[r2SCAN+rVV10] Re20Zn3Al7 (space group P4/mmm, tetragonal), partner: MgO(001), face: (0 0 1): work of adhesion to MgO(001) by r2SCAN+rVV10 = 2.85 J/m², wetting ratio with MgO(001) by r2SCAN+rVV10 = 0.56
[r2SCAN+rVV10] HfGe2 (space group Cmcm, orthorhombic): work of adhesion to MgO(001) by r2SCAN+rVV10 = 0.69 J/m², energy of the interface with MgO(001) by r2SCAN+rVV10 = 2.01 J/m², wetting ratio with MgO(001) by r2SCAN+rVV10 = 0.24